Simulation summary

Within r2SCAN+rVV10 with HSE06 band edges, Pnma SrRuO3(010) on C2/c Ba2ZnO3(001) (remark: this method failed a lab check: a barrier's change between two metals on one substrate) is found to have an electron barrier height of 1.57 eV and a hole barrier height of 2.90 eV.